Simulation summary

r2SCAN+SOC run on IrSnSe [P21/c] finished: average electron effective mass = 1.84 m₀
N12 run on MgCu2SiS4 [I-42m] finished: average electron effective mass = 0.30 m₀
r2SCAN+U run on B₄NiO₁₀Sc₂ [P2₁/c, No. 14] finished: average electron effective mass = 9.70 m₀
r2SCAN+rVV10 run on Cl₇InMg₂Rb₂ [I4/mmm, No. 139] finished: average electron effective mass = 0.86 m₀
r2SCAN+rVV10 run on Bi4Se7S [Cm], -2.4% uniaxial strain along [010] finished: average electron effective mass = 0.24 m₀
r2SCAN run on Cr₂H₆In₃KO₁₄ [R3̄m, No. 166] finished: average electron effective mass = 7.10 m₀
r2SCAN run on CsF₆MgRh [Imma, No. 74] finished: average electron effective mass = 2.90 m₀
PBEsol+D3(BJ) run on ordered In₀.₅Ga₀.₅S [P6₃mc, No. 186], 2D form, 1 ML finished: average electron effective mass = 0.21 m₀